When Mo2O3 [P21/m] is calculated with r2SCAN+DMFT at 600 K, the magnetic ions' share of the states at the poorer edge of the gap by DMFT, taken as 0 if there is no gap or a wide band sets it is 0.00 %.
When Mn2Ga3 [P-3m1] (double counting: fixed, bands: r2scan, kelvin: 600) is calculated with r2SCAN+DMFT at 600 K with a fixed double counting, the magnetic ions' share of the states at the poorer edge of the gap by DMFT, taken as 0 if there is no gap or a wide band sets it is 0.00 % and the mean lasting moment of the Mn atoms by DMFT is 2.70 μB.
When MnCu4In [P63mc] (double counting: following, bands: r2scan, kelvin: 600) is calculated with r2SCAN+DMFT at 600 K, the magnetic ions' share of the states at the poorer edge of the gap by DMFT, taken as 0 if there is no gap or a wide band sets it is 0.00 %.
When CaCu5-type LaNi5 (double counting: fixed, bands: r2scan, kelvin: 600) is calculated with r2SCAN+DMFT at 600 K with a fixed double counting, the magnetic ions' share of the states at the poorer edge of the gap by DMFT, taken as 0 if there is no gap or a wide band sets it is 0.00 %.
When InCrO4 [Cmcm] (u: 9.0, double counting: following, bands: r2scan, kelvin: 600) is calculated with r2SCAN+DMFT at 600 K with U = 9 eV, the magnetic ions' share of the states at the poorer edge of the gap by DMFT, taken as 0 if there is no gap or a wide band sets it is 0.00 %.
We ran PBEsol+DMFT at 300 K with a fixed double counting on NbFe2 [Fd-3m] (double counting: fixed, bands: pbesol, kelvin: 300) and found that its magnetic ions' share of the states at the poorer edge of the gap by DMFT, taken as 0 if there is no gap or a wide band sets it is 0.00 %.
When Co2Rh [Pnma] (double counting: fixed, bands: r2scan, kelvin: 600) is calculated with r2SCAN+DMFT at 600 K with a fixed double counting, the magnetic ions' share of the states at the poorer edge of the gap by DMFT, taken as 0 if there is no gap or a wide band sets it is 0.00 %.
We ran r2SCAN+DMFT at 600 K with a fixed double counting on AcCo2Ni3 [Pmma] (double counting: fixed, bands: r2scan, kelvin: 600) and found that its magnetic ions' share of the states at the poorer edge of the gap by DMFT, taken as 0 if there is no gap or a wide band sets it is 0.00 %.
We ran PBEsol+DMFT at 600 K with a fixed double counting on LaCo2Ga [Pmma] (double counting: fixed, bands: pbesol, kelvin: 600) and found that its magnetic ions' share of the states at the poorer edge of the gap by DMFT, taken as 0 if there is no gap or a wide band sets it is 0.00 %.
We ran r2SCAN+DMFT at 600 K with a fixed double counting on Mn2Co21B6 [Fm-3m] and found that its magnetic ions' share of the states at the poorer edge of the gap by DMFT, taken as 0 if there is no gap or a wide band sets it is 0.00 % and its mean lasting moment of the Mn atoms by DMFT is 3.29 μB.
We ran PBEsol+DMFT at 600 K with J = 0.76 eV and a fixed double counting on LaFe4Al8 [P1] (j: 0.76, double counting: fixed, kelvin: 600) and found that its magnetic ions' share of the states at the poorer edge of the gap by DMFT, taken as 0 if there is no gap or a wide band sets it is 0.00 %.
We ran PBEsol+DMFT at 600 K on MnThN3 [Pm-3m] and found that its magnetic ions' share of the states at the poorer edge of the gap by DMFT, taken as 0 if there is no gap or a wide band sets it is 0.00 %.
We ran PBEsol+DMFT at 600 K with a fixed double counting on V2Mn2Fe2Si5 [Ibam] (double counting: fixed, kelvin: 600) and found that its magnetic ions' share of the states at the poorer edge of the gap by DMFT, taken as 0 if there is no gap or a wide band sets it is 0.00 %.
We ran PBEsol+DMFT at 600 K with U = 3.5 eV on CaMo2O4 [Fd-3m] (u: 3.5, double counting: following, bands: pbesol, kelvin: 600) and found that its magnetic ions' share of the states at the poorer edge of the gap by DMFT, taken as 0 if there is no gap or a wide band sets it is 83 %.
We ran r2SCAN+DMFT at 600 K with a fixed double counting on TaNiB [Pnma] (double counting: fixed, bands: r2scan, kelvin: 600) and found that its magnetic ions' share of the states at the poorer edge of the gap by DMFT, taken as 0 if there is no gap or a wide band sets it is 0.00 %.
We ran r2SCAN+DMFT at 600 K with a fixed double counting on Ni6GaSn [P4/mmm] and found that its magnetic ions' share of the states at the poorer edge of the gap by DMFT, taken as 0 if there is no gap or a wide band sets it is 0.00 %.
We ran PBEsol+DMFT at 300 K with a fixed double counting on NbC6 [R-3m] (double counting: fixed, bands: pbesol, kelvin: 300) and found that its magnetic ions' share of the states at the poorer edge of the gap by DMFT, taken as 0 if there is no gap or a wide band sets it is 0.00 %.
We ran PBEsol+DMFT at 600 K with a fixed double counting on Lu3Fe2Si3 [Cmcm] and found that its magnetic ions' share of the states at the poorer edge of the gap by DMFT, taken as 0 if there is no gap or a wide band sets it is 0.00 %.
When CuCrZrSe4 [P4122] (double counting: fixed, bands: pbesol, kelvin: 600) is calculated with PBEsol+DMFT at 600 K with a fixed double counting, the magnetic ions' share of the states at the poorer edge of the gap by DMFT, taken as 0 if there is no gap or a wide band sets it is 8 %.
When NiPd2Cu [Fm-3m] (double counting: fixed, bands: r2scan, kelvin: 600) is calculated with r2SCAN+DMFT at 600 K with a fixed double counting, the magnetic ions' share of the states at the poorer edge of the gap by DMFT, taken as 0 if there is no gap or a wide band sets it is 0.00 %.
When Ta2Be [I4/mcm] is calculated with r2SCAN+DMFT at 600 K with a fixed double counting, the magnetic ions' share of the states at the poorer edge of the gap by DMFT, taken as 0 if there is no gap or a wide band sets it is 0.00 %.
When NaPr2RuO6 [P21/c] (double counting: following, kelvin: 600) is calculated with r2SCAN+DMFT at 600 K (remark: 4f levels left out), the magnetic ions' share of the states at the poorer edge of the gap by DMFT, taken as 0 if there is no gap or a wide band sets it is 52 %.
We ran r2SCAN+DMFT at 600 K with a fixed double counting on FeCuAl2 [P4/mmm] (double counting: fixed, kelvin: 600) and found that its magnetic ions' share of the states at the poorer edge of the gap by DMFT, taken as 0 if there is no gap or a wide band sets it is 0.00 %.
We ran r2SCAN+DMFT at 600 K with a fixed double counting on V6IrSi [Pm-3] and found that its magnetic ions' share of the states at the poorer edge of the gap by DMFT, taken as 0 if there is no gap or a wide band sets it is 0.00 %.